{"compound": "Mg2PN3", "space_group": "Cmc21", "system": "(010) surface, ending in N over Mg2P", "method": "DFT-r2SCAN", "surface energy [J/m2]": 1.64}